Simulation summary

Within r2SCAN+rVV10, orthorhombic Nd3InS6 in Pnnm (remark: 4f moments left out) is found to have a net moment of 0.00 μB/formula unit.